DFT results

When AsGa2In2Sb3 [P3m1, no. 156] is calculated with HSE06, the calculated E_gap is 0.00 eV.

We ran TASK on InGa3Te2Se2 [Cm] (remark: doubtful: the result may owe much to the strain of another method's geometry) and found that its calculated E_gap is 1.35 eV.

When C4H3N3 [Pc, no. 7] (under an applied pressure of 6 GPa) is calculated with RS-DDH, the calculated E_gap is 6.33 eV.

We ran HSE06 on GeS2 [Pna21, no. 33] (with the lattice vectors of SiS2) and found that its calculated E_gap is 3.36 eV. Experimentally, unstrained GeS2 (amorphous, glass) has an optical gap of 3.2 eV (approximate).

We ran HSE06 on MnO8Tc2 [C2/m, no. 12] and found that its calculated E_gap is 2.51 eV.

When Ti3SeTe5 [P3m1] (+3% shear strain between [1-100] and [11-20]) is calculated with HSE06+D3(BJ), the calculated E_gap is 0.00 eV.

We ran HSE06 on AsIn [Cmc21, no. 36] and found that its calculated E_gap is 0.40 eV. As measured, AsIn (zincblende, F-43m) has a band gap of 0.35 eV (300 K).

When a random solid solution of Cu0.75Ag0.25GaSe2 [I-42d, no. 122] is calculated with HSE06, the calculated E_gap is 1.31 eV.

We ran HSE06@PBE on KLaO6SnZr [I-4, no. 82] ((110) in-plane biaxial strain of +1%) and found that its calculated E_gap is 5.77 eV.

We ran HSE06 on FeNb2S4 [P-3m1] and found that its calculated E_gap is 0.00 eV.

We ran PBEsol on HgI4Ti2 [C2/m, no. 12] and found that its calculated E_gap is 0.00 eV.

When Cu3Li [Pm-3m, no. 221] is calculated with r2SCAN+SOC, the calculated E_gap is 0.00 eV.

When AgCsF6Pt [P312, no. 149] is calculated with HSE06, the calculated E_gap is 4.37 eV.

We ran HSE06 on AgCu [I41/amd, no. 141] and found that its calculated E_gap is 0.00 eV.

We ran PBEsol+DMFT on In2LaPdPt [P4/nmm, no. 129] and found that its calculated E_gap is 0.00 eV.

When a (100)-oriented surface of GaInSrZn2 [Imm2, no. 44] (slab thickness = 8.7 Å) is calculated with r2SCAN, the calculated E_gap is 0.00 eV.